First-principles data

MgTaRh2 [Fm-3m] was studied in PBEsol+DMFT, where its Sommerfeld coefficient γ equals 7.892 mJ/(mol K²).
HfTi2N2 [No. 71] (at p = 5 GPa) was studied in PBEsol+DMFT, where its Sommerfeld coefficient γ equals 5.765 mJ/(mol K²).
Ta2HfNbC2 [P-1] was studied in PBEsol+DMFT, where its Sommerfeld coefficient γ equals 5.484 mJ/(mol K²).
Within PBEsol+DMFT, Fe2AlGe [No. 123] (P4/mmm ordering, 67% unlike pairs) is found to have a Sommerfeld coefficient γ of 13.380 mJ/(mol K²).
Within PBEsol+DMFT, CoCu2Al4 [No. 166] is found to have a Sommerfeld coefficient γ of 12.880 mJ/(mol K²).
Within PBEsol+DMFT, V3Mo [C2/m] is found to have a Sommerfeld coefficient γ of 15.500 mJ/(mol K²).
Within PBEsol+DMFT, MnCoZrSi2 [I-4m2] is found to have a Sommerfeld coefficient γ of 54.00 mJ/(mol K²).
Within PBEsol+DMFT, CaPdPtGe2(100) surface [No. 129] (thickness t = 4.3 Å) is found to have a Sommerfeld coefficient γ of 7.920 mJ/(mol K²).
Within PBEsol+DMFT, the (001) surface of ScNbP [Pnma] (12.3 Å film) is found to have a Sommerfeld coefficient γ of 3.783 mJ/(mol K²).
Within PBEsol+DMFT, Ti2Mo2C3N [No. 166] is found to have a Sommerfeld coefficient γ of 6.456 mJ/(mol K²).
BaMg2LaFe [P4/mmm] was studied in PBEsol+DMFT, where its Sommerfeld coefficient γ equals 13.455 mJ/(mol K²).
Within PBEsol+DMFT, Ta2Ir5Fe [No. 38] is found to have a Sommerfeld coefficient γ of 18.896 mJ/(mol K²).
Fe3Ni [No. 194] was studied in PBEsol+DMFT (remark: not the ground state), where its Sommerfeld coefficient γ equals 105.08 mJ/(mol K²).
La3Ag2NiSn3 [No. 189] was studied in PBEsol+DMFT, where its Sommerfeld coefficient γ equals 14.022 mJ/(mol K²).
Within PBEsol+DMFT, arsenopyrite-type rhodium diantimonide (RhSb2) (uniaxial strain ε = -2.4% along [100]) is found to have a Sommerfeld coefficient γ of 0.390 mJ/(mol K²).
Ta2NbWIr [No. 42] was studied in PBEsol+DMFT, where its Sommerfeld coefficient γ equals 6.795 mJ/(mol K²).
Pt2Pd3 [I4/mmm] (+1.5% biaxial strain in the (110) plane) was studied in PBEsol+DMFT, where its Sommerfeld coefficient γ equals 23.130 mJ/(mol K²).
cubic perovskite barium ruthenate (BaRuO3) [No. 221] was studied in PBEsol+DMFT, where its Sommerfeld coefficient γ equals 37.375 mJ/(mol K²).
NbCoNiAl [No. 216] (at p = 4.5 GPa) was studied in PBEsol+DMFT, where its Sommerfeld coefficient γ equals 17.480 mJ/(mol K²).
ZrTa2NbB4 [Pmm2] was studied in PBEsol+DMFT, where its Sommerfeld coefficient γ equals 4.776 mJ/(mol K²).
VTiCN [No. 160] (at p = 7.5 GPa) was studied in PBEsol+DMFT, where its Sommerfeld coefficient γ equals 4.672 mJ/(mol K²).
Ti2Rh [Fd-3m] was studied in PBEsol+DMFT, where its Sommerfeld coefficient γ equals 19.041 mJ/(mol K²). Experiment gives Ti2Rh (phase not stated) a Sommerfeld coefficient of 4.74 mJ/(mol K²) (low-temperature specific heat).
Within PBEsol+DMFT, AlCo2Ni [No. 123] is found to have a Sommerfeld coefficient γ of 54.28 mJ/(mol K²).
Within PBEsol+DMFT, La2Ni2O3N [No. 69] is found to have a Sommerfeld coefficient γ of 17.448 mJ/(mol K²).
WCo5Pt6 [No. 65] was studied in PBEsol+DMFT, where its Sommerfeld coefficient γ equals 267.4 mJ/(mol K²).
IrRuSi2 [No. 31] was studied in PBEsol+DMFT, where its Sommerfeld coefficient γ equals 2.720 mJ/(mol K²).
BaCaNi [No. 11] (uniaxial strain ε = -2% along [100]) was studied in PBEsol+DMFT, where its Sommerfeld coefficient γ equals 3.828 mJ/(mol K²).
RhPdNiAl [No. 216] was studied in PBEsol+DMFT, where its Sommerfeld coefficient γ equals 32.452 mJ/(mol K²).
diniobium nitride (Nb2N) [No. 141] was studied in PBEsol+DMFT, where its Sommerfeld coefficient γ equals 3.891 mJ/(mol K²).
Within PBEsol+DMFT, MoV2S6 [R-3] (+0.8% uniaxial strain along [11-20]) is found to have a Sommerfeld coefficient γ of 20.808 mJ/(mol K²).
Within PBEsol+DMFT, Zr3VN2 [No. 38] is found to have a Sommerfeld coefficient γ of 9.204 mJ/(mol K²).
NiPdIn4 [No. 123] was studied in PBEsol+DMFT, where its Sommerfeld coefficient γ equals 6.378 mJ/(mol K²).